Simulation summary

Within r2SCAN+rVV10, R-3m NaYS2 (10-14) covered by Pm-3m ScRh3 (100) is found to have a minimum interfacial distance of 2.39 Å and an interfacial dipole energy of 1.92 eV.